Simulation summary

Compound, Space group, Functional, Result
B1 MgSe, -, PET-OMAD-S (machine-learned potential), unit cell volume 161.6 Å³; number of formula units Z 4
In3Al2AsSb4, R3m, r2SCAN meta-GGA, unit cell volume (hexagonal axes) 944.2 Å³; number of formula units Z 3; volume per atom 31.47 Å³
Al2SeS2, I41md, r2SCAN meta-GGA, cell volume V 491.2 Å³; number of formula units Z 4
Li3Al2GaO6, C2/m, PBE+D3, cell volume V 191.0 Å³; number of atoms in the cell 24
ordered Ba0.2Sr0.8O, I4/m, r2SCAN meta-GGA, cell volume V (20 atoms) 360.0 Å³
Co4PdAl5, P4/mmm, PET-OMat-S (machine-learned potential), unit-cell volume 122.0 Å³; number of formula units Z 1
antiperovskite Mn4N, -, r2SCAN meta-GGA, unit cell volume (Z = 1) 63.22 Å³; volume per atom 12.64 Å³
ordered Ga0.75Al0.25As0.75Sb0.25, R3m, r2SCAN meta-GGA, "volume of the conventional unit cell (hexagonal axes, 24 atoms) 583.0 Å³; volume per atom 24.29 Å³"
Mg3Ti2O7, Cmc21, GGA-PBEsol, volume of the unit cell (48 atoms) 482.2 Å³; volume per atom 10.04 Å³
kukharenkoite-(La) (Ba2La(CO3)3F), -, r2SCAN meta-GGA, unit cell volume 436.8 Å³; number of formula units Z 2
K5AuO2Te, P4/mmm, MACE-MPA-0+D3(BJ) (machine-learned potential), unit-cell volume (9 atoms) 263.9 Å³
Th2ReN3, Immm, r²SCAN+rVV10, volume of the conventional unit cell 178.3 Å³; number of atoms in the cell 12
NaNO2, Imm2, Hartree-Fock, unit cell volume 109.2 Å³; number of atoms in the cell 8
Sr2RuCuZn6, C2/m, WC, cell volume V (20 atoms) 396.0 Å³
HfO2, P42/nmc, AM05, unit cell volume (6 atoms) 65.08 Å³
PbFeO(BO3), Pnma, r²SCAN+U+rVV10, cell volume V 347.5 Å³; number of formula units Z 4
GeAsSe, Pnna, rev-vdW-DF2, unit cell volume 618.3 Å³; number of formula units Z 8
Rh2Zr3Cd, Fmmm, mBEEF, cell volume (24 atoms) 508.4 Å³
BaZrAs2O8, C2/m, r2SCAN meta-GGA, conventional cell volume (24 atoms) 385.3 Å³
ordered AlP0.5As0.5, P-4m2, GGA-PBEsol, unit cell volume 86.81 Å³; number of atoms in the cell 4
Y4Ir3Au, P4/mmm, r2SCAN meta-GGA, volume of the conventional unit cell (8 atoms) 165.8 Å³; volume per atom 20.73 Å³
Li3AlGa2S6, C2, PBE+D3(BJ), unit-cell volume 446.3 Å³; number of formula units Z 2
Y3Ag2Al, P4/mmm, rev-vdW-DF2, unit cell volume (Z = 1) 141.5 Å³
YP, Fm-3m, DFT-LDA, volume of the unit cell 171.9 Å³; number of formula units Z 4; volume per atom 21.49 Å³
Zr3TaFe2B, Fd-3m, GGA-PBE, unit cell volume (112 atoms) 1873 Å³
TiW2, P-3m1, GGA-PBEsol, unit cell volume (3 atoms) 46.82 Å³
ScNiAlN, P4/nmm, r2SCAN meta-GGA, cell volume 102.5 Å³; number of formula units Z 2
YSi2, P6/mmm, vdW-DF-cx, unit cell volume 56.31 Å³; number of atoms in the cell 3; volume per atom 18.77 Å³
In2Sn, P-3m1, rev-vdW-DF2, unit-cell volume 81.54 Å³; number of atoms in the cell 3
alpha-NaFeO2-type SrHfN2, R-3m, r2SCAN meta-GGA, unit cell volume (hexagonal axes) 171.2 Å³; number of formula units Z 3; volume per atom 14.27 Å³
Ti2Nb5, R-3m, MACE-MPA-0 (machine-learned potential), volume of the unit cell (hexagonal axes) 377.5 Å³; number of atoms in the cell 21
NbSi3C2Ge2, P3m1, GGA-PBEsol, unit cell volume 113.5 Å³; number of formula units Z 1